Simulation summary

Within CAM-B3LYP, trigonal Mn₂ZnAs₂ (manganese zinc arsenide) (P-3m1, no. 164) (at the r2SCAN geometry) is found to have a theoretical energy gap of 3.50 eV.
orthorhombic ordered KCuSe₀.₂₅S₀.₇₅ (Imm2, no. 44) ((010) in-plane biaxial strain of +2.4%) was studied in DD-RSH-CAM, where its theoretical energy gap equals 2.09 eV.
Within GGA-PBEsol, hexagonal Ag₂PdSn intermetallic (P-6m2, no. 187) is found to have a theoretical energy gap of 0.00 eV.
tetragonal Ag₂MgGeS₄ (I-4, no. 82) was studied in DD-RSH-CAM with spin-orbit coupling, where its theoretical energy gap equals 3.07 eV.